When M-type ErO₄Ta is calculated with r²SCAN, the C_v(50 K) is 19.8 J/(mol K), the C_v(100 K) is 49.8 J/(mol K), the C_v(200 K) is 90.6 J/(mol K), the C_v(298 K) is 112.8 J/(mol K), the C_v(600 K) is 138.0 J/(mol K) and the C_v(1000 K) is 145.2 J/(mol K).
When Ni₂PdZn₃ in P4/mmm is calculated with r²SCAN, the E_hull is 18 meV atom⁻¹, the atomization energy per atom is 3.32 eV atom⁻¹, the electronic DOS g(E_F) is 0.31 per eV per atom, the γ_bare is 4.44 mJ/(mol K²) and the crystal density is 9.40 g/cc.
We ran PBEsol+DMFT on AlBTaTi₂ in P4/mmm and found that its γ is 8.125 mJ/(mol K²).
We ran r²SCAN on O₉P₃Zn in Cc and found that its vibrational contribution to the entropy at 50 K is 20 J/(mol K), its vibrational contribution to the entropy at 100 K is 62 J/(mol K), its vibrational contribution to the entropy at 200 K is 151 J/(mol K), its vibrational contribution to the entropy at 298 K is 228 J/(mol K), its vibrational contribution to the entropy at 600 K is 400 J/(mol K) and its vibrational contribution to the entropy at 1000 K is 550 J/(mol K).
When Hf3Ir4Al in P4/mmm is calculated with r2SCAN, quasi-harmonic to first order, at constant pressure, with the electrons' part, if any, the C_P (r²SCAN, T = 300 K) is 195.2 J/(mol K).
We ran r²SCAN on Co₄GeLa₂Si₃ in P4mm and found that its E_hull is 2 meV atom⁻¹, its atomization energy per atom is 5.09 eV atom⁻¹, its electronic DOS g(E_F) is 0.59 per eV per atom, its γ_bare is 14.0 mJ/(mol K²) and its crystal density is 6.75 g/cc.
When KMnSe₃Zr in Cmcm is calculated with r2SCAN+rVV10, the E_hull is 18 meV atom⁻¹, the atomization energy per atom is 4.46 eV atom⁻¹, the electronic DOS g(E_F) is 0.28 per eV per atom, the γ_bare is 3.96 mJ/(mol K²) and the crystal density is 4.73 g/cc.
When Ti3O3N2 in Cmcm is calculated with a learned potential, harmonic, at constant volume, without any electrons' part, on a structure that the potential relaxed and DFT didn't, the MLIP harmonic C_V(298 K) is 141.6 J/(mol K).
We ran r²SCAN on Cu₄Ge₂Y in P4₂/mnm and found that its E_hull is 42 meV atom⁻¹, its atomization energy per atom is 4.27 eV atom⁻¹, its electronic DOS g(E_F) is 0.39 per eV per atom, its γ_bare is 6.44 mJ/(mol K²) and its crystal density is 7.68 g/cc.
We ran PBEsol+DMFT on CoNi in Pmma (at 20 GPa) and found that its γ is 36.10 mJ/(mol K²).
When Sc₂Zn₅Zr in Amm2 is calculated with r²SCAN, the E_hull is 82 meV atom⁻¹, the atomization energy per atom is 2.95 eV atom⁻¹, the electronic DOS g(E_F) is 0.54 per eV per atom, the γ_bare is 10.24 mJ/(mol K²) and the crystal density is 6.10 g/cc.
When filled skutterudite Co₄LaP₁₂ is calculated with r²SCAN, the E_hull is 103 meV atom⁻¹, the atomization energy per atom is 4.30 eV atom⁻¹, the electronic DOS g(E_F) is 0.51 per eV per atom, the γ_bare is 20.2 mJ/(mol K²) and the crystal density is 5.22 g/cc.